formula  symmetry  case  theory  remark  result
La2InO2  I4/mmm, No. 139  -  r2SCAN shifted to the HSE06 gap  -  refractive index at 589 nm (across c) 1.95; refractive index at 589 nm (along c) 3.15
Ba2SrPd2  P4/mbm, No. 127  -  DFT (r2SCAN)  -  volume 33.2 Å³/atom
BiTeBr on SnS2  -  -  HSE06 with r2SCAN's spin-orbit shift  -  calculated lower sheet's gap 2.46 eV; calculated upper sheet's gap 1.41 eV
NiP  Cmc21, No. 36  -  DFT (r2SCAN)  -  phonon energy below which half of the resistivity at 77 K lies 15 meV
ordered SrNiRuSi1.5Ge0.5  C2, No. 5  +1.5% biaxial strain in the (001) plane  DFT (r2SCAN)  without LO-TO splitting  highest zone-center phonon 412 cm-1
Rb2Li2SiO4  P-1, No. 2  vacancy on the silicon sublattice (V_Si)  hybrid DFT (HSE06)  further charges may be stable  transition level above valence band (-1/-2) 2.85 eV; transition level below conduction band (-1/-2) 2.88 eV; transition level above valence band (-2/-4) 4.72 eV; transition level below conduction band (-2/-4) 1.01 eV
K2Dy(CO3)(PO4)  P21/m  -  DFT (r2SCAN)  -  distance to the next valence band 0.00 eV
LaCo2B2C  I4/mmm  -  DFT (r2SCAN)  -  plasma frequency 3.16 eV; rms Fermi velocity 3.59 ×10⁵ m/s; resistivity times mean free path 18.8 ×10⁻¹⁶ Ω m²; lowest plasma frequency 2.24 eV; highest plasma frequency 3.53 eV; resistivity times mean free path along best axis 14.4 ×10⁻¹⁶ Ω m²
FrNaCl2  P4/nmm, No. 129  -  r2SCAN+rVV10  -  mean Bader charge (Fr) 0.87 e; mean Bader charge (Na) 0.87 e; mean Bader charge (Cl) -0.87 e
BeHg2Se2Te  P3m1, No. 156  -  DFT-PBEsol  -  bulk modulus 53 GPa
P-6m2 GaSe(0001) on I41/amd TiO2(101)  -  -  r2SCAN+rVV10  -  work of separation 0.25 J/m²; shortest distance across 3.03 Å; interface dipole -0.09 eV
Tb2Fe3Si5  P4/mnc, No. 128  -  DFT (r2SCAN)  -  elastic constant (C11) 308 GPa; elastic constant (C12) 58.2 GPa; elastic constant (C13) 79.8 GPa; elastic constant (C33) 221 GPa; elastic constant (C44) 114 GPa; elastic constant (C66) 108 GPa
Sr2CuSn3  Fmmm, No. 69  -  DFT (r2SCAN)  -  interband ε2 (0.5 eV) 23; interband ε2 (0.75 eV) 18; interband ε2 (1 eV) 15; interband ε2 (1.25 eV) 12; interband ε2 (1.5 eV) 15; interband ε2 (2 eV) 23
RhAu8  I4/mmm, No. 139  -3% uniaxial strain along [001]  SOGGA  -  volume 16.3 Å³/atom
Sc2NiIn2Sn4  Cmmm  -  DFT (r2SCAN)  -  formation energy -0.38 eV/atom
Zr2CoPdCu  P21/m, No. 11  -  DFT (r2SCAN)  -  volume 16.6 Å³/atom
LaCoHf2N4  Cmcm  -  DFT (r2SCAN)  -  volume 12.6 Å³/atom
B2PSb  R3m, No. 160  -1% uniaxial strain along [11-20]  DFT (r2SCAN)  without LO-TO splitting  highest zone-center phonon 784 cm-1
12H-Na2Ba6Ru2V2O17  -  -  DFT (r2SCAN)  -  nearest neighbours (V–O) 1.69 Å; nearest neighbours (Ru–O) 1.88 Å; nearest neighbours (Na–O) 2.26 Å; nearest neighbours (Ba–O) 2.62 Å
CaRhSb2  R3m, No. 160  -  r2SCAN+rVV10  -  states at the Fermi level per eV per atom of its element (Ca 3d) 0.26; states at the Fermi level per eV per atom of its element (Rh 4d) 0.32; states at the Fermi level per eV per atom of its element (Sb 5s) 0.020; states at the Fermi level per eV per atom of its element (Sb 5p) 0.42
Sc5MgZr2  P-1, No. 2  -  DFT (r2SCAN)  -  volume 24.1 Å³/atom
PdCrO4  Cmmm  -  r2SCAN shifted to the HSE06 gap  -  calculated onset above band gap 0.41 eV; onset of direct absorption at 10 per μm 2.43 eV; direct absorption at 589 nm 4.4 per μm; efficiency of an ideal solar cell 0.5 μm thick by direct absorption 19.5 %
P63/mcm Y5Ge3(10-10) on Fd-3m La2Hf2O7(110)  -  -  r2SCAN+rVV10  this method failed a lab check: work of separation  work of separation 1.14 J/m²
Sc2Pd6B  Fm-3m, No. 225  -  WC  -  calculated band gap 0.00 eV